DFT results

Rb2Tm2PuS6 [C2/m]
functional: HSE06
remark: 4f levels left out
calculated least direct gap: 2.20 eV

BaSrMgSi2O7 [P21]
functional: r2SCAN
calculated least direct gap: 5.36 eV

AlBN2 [I-42d]
functional: r2SCAN
calculated least direct gap: 3.49 eV

InGe2SbTe6 [R3]
functional: HSE06
calculated least direct gap: 1.46 eV

C13H11ClO4 [P-1]
functional: HSE06
calculated least direct gap: 3.52 eV
calculated band gap with spin-orbit coupling: 3.19 eV

NaRaPS4 [P2_1/m]
functional: HSE06
calculated least direct gap: 3.51 eV
calculated band gap with spin-orbit coupling: 3.46 eV
calculated least direct gap with spin-orbit coupling: 3.50 eV

SrAuScTe3 [Pnma]
functional: HSE06
calculated least direct gap: 1.00 eV
calculated band gap with spin-orbit coupling: 0.85 eV
calculated least direct gap with spin-orbit coupling: 0.85 eV

Ba2SrLa2Al2O9 [I4/mmm]
functional: r2SCAN
calculated least direct gap: 2.75 eV

Th2S3-type Ti2O3 [Pnma]
functional: r2SCAN+U
calculated least direct gap: 0.88 eV

Ca2MgPN [P4/mmm]
functional: HSE06
calculated least direct gap: 0.33 eV
calculated band gap with spin-orbit coupling: 0.33 eV
calculated least direct gap with spin-orbit coupling: 0.33 eV

Cd4ZnTe5 [R3m]
functional: HSE06+D3
calculated least direct gap: 1.68 eV
density: 5.94 g/cm³
energy above competing phases: 13 meV/atom
experiment: Cd0.8Zn0.2Te (alloy, F-43m): optical gap = 1.57 eV (300 K, transmission cut-on energy, optical transmission)

C12H14N4O3 [P-1]
functional: r2SCAN+rVV10
calculated least direct gap: 4.08 eV